{"compound": "C12H8CdN2O5", "space_group": "P-1, no. 2", "method": "r2SCAN+rVV10", "cell volume V [Å³]": 544.9, "number of atoms in the cell": 56}
{"compound": "CdTe", "space_group": "Pmmn, no. 59", "method": "DFT (PBEsol)", "cell volume (12 atoms) [Å³]": 448.5}
{"compound": "SiGe3", "space_group": "P-4m2, no. 115", "method": "DFT-LDA", "unit cell volume [Å³]": 87.31, "number of formula units Z": 1}
{"compound": "B2 YCu", "method": "r2SCAN+D3", "unit cell volume (2 atoms) [Å³]": 40.64, "volume per atom [Å³]": 20.32}
{"compound": "SiAsO3F", "space_group": "Pnma", "method": "r2SCAN+rVV10", "unit-cell volume (24 atoms) [Å³]": 333.4}
{"compound": "face-centered cubic Rb", "method": "DFT (PBEsol)", "unit cell volume (4 atoms) [Å³]": 346.8}
{"compound": "Si2Te3", "space_group": "P-31m", "method": "r2SCAN+rVV10", "conventional cell volume [Å³]": 283.3, "number of atoms in the cell": 10, "volume per atom [Å³]": 28.33}
{"compound": "NaGaTe2", "space_group": "I4/mcm, no. 140", "method": "r2SCANh", "cell volume (16 atoms) [Å³]": 465.0}
{"compound": "MgBe2ZnS4", "space_group": "P-42m", "method": "SOGGA", "volume of the conventional unit cell [Å³]": 137.4, "number of formula units Z": 1, "volume per atom [Å³]": 17.17}
{"compound": "TaPt4S7Se3", "space_group": "P3m1, no. 156", "method": "rev-vdW-DF2", "unit-cell volume [Å³]": 293.3, "number of formula units Z": 1, "volume per atom [Å³]": 19.55}
{"compound": "AlBN2", "space_group": "Imm2", "method": "PBE+D3(BJ)", "unit cell volume [Å³]": 307.2, "number of atoms in the cell": 32}
{"compound": "ordered Ni3Ge0.5Si0.5", "space_group": "P4/mmm, no. 123", "method": "DFT (r2SCAN)", "conventional cell volume (8 atoms) [Å³]": 85.68, "volume per atom [Å³]": 10.71}
{"compound": "Cd3HgSTe3", "space_group": "P3m1, no. 156", "method": "Stillinger-Weber (force field)", "cell volume V [Å³]": 251.5, "number of formula units Z": 1, "volume per atom [Å³]": 31.44}
{"compound": "MgAl2Se4", "space_group": "I-4, no. 82", "method": "hybrid DFT (HSE06)", "conventional cell volume [Å³]": 357.7, "number of atoms in the cell": 14}
{"compound": "La3Zn2", "space_group": "I4/mmm, no. 139", "method": "DFT-LDA", "volume of the conventional unit cell [Å³]": 267.9, "number of formula units Z": 2, "volume per atom [Å³]": 26.79}
{"compound": "Nb2VAu2", "space_group": "I4/mmm, no. 139", "method": "DFT (r2SCAN)", "unit cell volume [Å³]": 167.9, "number of atoms in the cell": 10}
{"compound": "Zn(SeCN)2", "space_group": "Fdd2, no. 43", "method": "DFT (r2SCAN)", "unit cell volume (56 atoms) [Å³]": 1654}
{"compound": "HfZrGeSiO8", "space_group": "P-1, no. 2", "method": "PET-MAD-S 1.6 (machine-learned potential)", "unit cell volume [Å³]": 127.0, "number of atoms in the cell": 12, "volume per atom [Å³]": 10.58}
{"compound": "ScAg2Si2", "space_group": "I4/mmm, no. 139", "method": "PET-OMat-S (machine-learned potential)", "conventional cell volume [Å³]": 176.8, "number of atoms in the cell": 10, "volume per atom [Å³]": 17.68}
{"compound": "zinc-blende MgTe", "method": "SOGGA11", "conventional cell volume [Å³]": 288.9, "number of atoms in the cell": 8, "volume per atom [Å³]": 36.11}
{"compound": "Be3InPAs2", "space_group": "P-6m2, no. 187", "method": "PET-OMat-S (machine-learned potential)", "cell volume (7 atoms) [Å³]": 120.6}
{"compound": "Cu2In3Si2", "space_group": "C2/m, no. 12", "method": "DFT (r2SCAN)", "unit cell volume [Å³]": 264.4, "number of atoms in the cell": 14, "volume per atom [Å³]": 18.88}
{"compound": "Nb2CuC", "space_group": "R-3m, no. 166", "method": "DFT (r2SCAN)", "unit-cell volume (hexagonal axes, 12 atoms) [Å³]": 166.6}
{"compound": "SrCaHfTaO6", "space_group": "I-4, no. 82", "method": "MACE-MPA-0 (machine-learned potential)", "unit cell volume [Å³]": 265.4, "number of formula units Z": 2, "volume per atom [Å³]": 13.27}
{"compound": "La2TeO6", "space_group": "R-3, no. 148", "method": "DFT (PBE)", "remark": "doubtful", "volume of the unit cell (hexagonal axes) [Å³]": 411.4, "number of formula units Z": 3}
{"compound": "CrSnV3Te8", "space_group": "R3m, no. 160", "method": "r2SCAN+rVV10", "volume of the conventional unit cell (hexagonal axes) [Å³]": 1092, "number of formula units Z": 3}
{"compound": "Ca3GeO5", "space_group": "P-43m", "method": "hybrid DFT (HSE06)", "unit cell volume [Å³]": 130.0, "number of formula units Z": 1}
{"compound": "Cu4TeSe5", "space_group": "Pmmn, no. 59", "method": "DFT (r2SCAN)", "cell volume V [Å³]": 419.2, "number of formula units Z": 2}
{"compound": "Zn3Ru", "space_group": "P63/mmc, no. 194", "method": "DFT (r2SCAN)", "cell volume V (8 atoms) [Å³]": 107.3, "volume per atom [Å³]": 13.41}
{"compound": "Tl2SnTe", "space_group": "I-42d, no. 122", "method": "DFT (r2SCAN)", "conventional cell volume (16 atoms) [Å³]": 628.6, "volume per atom [Å³]": 39.29}
{"compound": "SnSe", "space_group": "I4/mmm, no. 139", "method": "DFT (r2SCAN)", "unit cell volume (8 atoms) [Å³]": 235.9, "volume per atom [Å³]": 29.49}
{"compound": "stannite Ag2ZnSnTe4", "method": "SCAN0", "unit cell volume (Z = 2) [Å³]": 504.5, "volume per atom [Å³]": 31.53}